r²SCAN shifted to the HSE06 gap + spin-orbit coupling predicts that NaGe3SbTe5 (R3m) has a calculated energy difference ΔE (absorption onset minus band gap) of 0.13 eV, an energy at which direct absorption first reaches 10 per micrometre of 1.19 eV, an absorption coefficient at 589 nm from direct transitions of 99 per μm and an ideal solar cell efficiency for a 0.5 μm thick absorber with direct absorption only of 25.2 %.

SevenNet-l3i5 (machine-learned potential) predicts that CrBiTe₂ (R3̄m) has a polycrystalline shear modulus in the Voigt-Reuss-Hill approximation of 6.40 GPa, an isotropic Young's modulus in the Voigt–Reuss–Hill (VRH) scheme of 18.35 GPa, a single-crystal elastic constant C11 of 51.32 GPa, a single-crystal elastic constant C12 of 36.19 GPa, a single-crystal elastic constant C13 of 33.15 GPa and a single-crystal elastic constant C33 of 134.3 GPa.

DFT-r2SCAN gives Y2TiRh4P3 (P-4m2) a formation energy per atom of -1.21 eV/atom.

DFT-r2SCAN gives SrIn₂WTe₆ (P3̄m1) (remark: the magnetic order is undecided) a largest local moment of 1.90 μB, a magnetization of 0.07 T, a magnitude of the spin polarisation of the Fermi-level density of states of 79 % and an energy of the lowest non-ferromagnetic order relative to the ferromagnetic state of 0.0 meV per magnetic atom.

DFT-r2SCAN gives La₅Rh₂In (I4/mcm) a (ρλ)_max (worst transport axis) of 39.9 ×10⁻¹⁶ Ω m² and a degree of transport spin polarisation of -3 %.

DFT-HSE06 gives a defect pair of an O substitutional on N and a native N interstitial in wurtzite aluminum nitride (P6₃mc) (remark: O_N–N_i(-2) has rearranged away from the named sites) a metastable double acceptor level (−1/−2) above Ev of 2.70 eV and a metastable double acceptor level (−1/−2) below Ec of 2.90 eV.

DFT-r2SCAN predicts that Ge(110) covered by Pd₅In₃ has an interface energy per unit area of 0.42 J/m².

DFT-PBEsol predicts that a (001)-oriented surface of FeCoNi (Pnma) (t_film = 14.9 Å) has a work function of 4.27 eV.

DFT (LDA) gives Zr₃NbZn₂ (P4/mmm) (remark: doubtful: it includes the strain energy of another functional's geometry) a formation energy per atom of -0.15 eV/atom.

r²SCAN+rVV10 predicts that Tl2Cu2ThTe4 (C2/m) has a shortest Cu–Te bond length of 2.64 Å, a shortest Th–Te bond length of 3.11 Å and a shortest Tl–Te bond length of 3.39 Å.

DFT-PBEsol gives SrIrCoB₂ (I4̄m2) a wavenumber of the lowest-lying optical phonon at the Brillouin zone centre (negative if imaginary) of 105.6 cm^-1.

DFT-r2SCAN predicts that a (101)-oriented surface of CaPd₂Si₂ (I4/mmm) (Ca-terminated, with Pd beneath) has a work function of 2.24 eV.

r²SCAN+rVV10 and r²SCAN gives CsHoSiS₄ (P2₁2₁2₁) a dominant Raman mode frequency of 408 cm^-1, a percent of the area under the Raman spectrum due to the strongest band of 39, a scattering efficiency per unit path length and solid angle of the strongest Raman peak of 340 ×10⁻⁹ per cm per sr, a spectrally integrated Raman efficiency (all bands) of 870 ×10⁻⁹ per cm per sr and an average high-frequency dielectric constant ε∞ of 4.33.

MS-B86bl predicts that Ni₂Pd₂Au (Pmmm) (superlattice, 1/1 stacking) has a density of states within about 0.4 eV of the Fermi energy of 0.910 states/eV per atom, an electron spin polarization in an energy window around EF of -58.33 % and a maximum local spin moment of 0.947 μB.

DFT-HSE06 predicts that Sr₃Pm₂UP₆ (C2/m) (remark: 4f levels left out) has a calculated Eg^dir of 1.27 eV, a calculated Eg^SOC of 1.13 eV and a calculated lowest direct energy gap with spin–orbit effects of 1.15 eV.

DFT-r2SCAN predicts that a (202̄5)-oriented surface of Zr₂Ti₃Os (R3̄m) has a surface formation energy of 2.35 J/m².

DFT-r2SCAN gives AcZn₂ (P6₃/mmc) a formation energy per atom of -0.32 eV/atom.

r²SCAN with HSE06 band edges predicts that a C vacancy in LiCa₂C₃H (P4/mbm) (Wyckoff position 2d (0, 0.5, 0)) has a double acceptor level (−1/−2) above Ev of 1.79 eV and a double acceptor level (−1/−2) below Ec of 0.21 eV.

DFT-HSE06 predicts that Sn2ClF3 (P21/m) has a calculated Eg of 3.95 eV.

DFT-PBEsol predicts that a (100)-oriented surface of NbCo₅ (Cmmm) (t_film = 7.1 Å) has a calculated Eg of 0.00 eV.

DFT-PBEsol gives AgLiSn₂Br₆ (R3) (with the lattice vectors of NaLiSn₂Br₆) a wavenumber of the lowest-lying optical phonon at the Brillouin zone centre (negative if imaginary) of 35.70 cm^-1, a mean clamped-ion dielectric constant of 5.159, a n_avg (long-wavelength limit, mean over directions) of 2.271 and an extraordinary minus ordinary refractive index of -0.020.

DFT-r2SCAN predicts that Ti₆SiBi₂ (P6̄2m) has a G of 53.5 GPa, an E of 138 GPa, a ν of 0.29, a crystal density of 7.26 g/cm3, a bulk modulus (K) of 107 GPa and a universal anisotropy factor AU of 0.11.

DFT-r2SCAN gives U2NpZrN4 (P2/m) a uranium 6d occupation number per atom of 2.0, a band center ε_6d − EF of occupied U states of -3.32 eV, a uranium 5f occupation number per atom of 2.8, a band center ε_5f − EF of occupied U states of -1.00 eV, a neptunium 6d occupation number per atom of 1.9 and a band center ε_6d − EF of occupied Np states of -3.25 eV.

DFT-r2SCAN gives LaCoC₂ (Amm2) an average Bader volume per La atom of 19.4 Å3, an average Bader volume per Co atom of 13.0 Å3 and an average Bader volume per C atom of 11.0 Å3.